MnI2 in P-3m1 by hybrid DFT (HSE06) -> site-resolved spin magnetic moment of Mn 4.62 Bohr magnetons [experiment: ordered moment 4.6 μB (CdI2 type, for Mn, helimagnetic phase)]